Computed values

[r2SCAN, harmonic] AgBi3O6 (P21/c): band-edge frequency ratio f_upper/f_lower of the first phononic bandgap calculated with r2SCAN (1 if no gap exists) = 1.04, zero-point energy (ZPE) calculated with r2SCAN = 46.1 meV/atom, phonon entropy at 298 K calculated with r2SCAN = 299 J/(mol K)